When a neutral titanium-on-germanium antisite defect in Ti3Mo3Ge2Si [P31m] (27-atom cell, from the pure elements) is calculated with GGA-PBEsol, the formation energy E_f is 1.96 eV.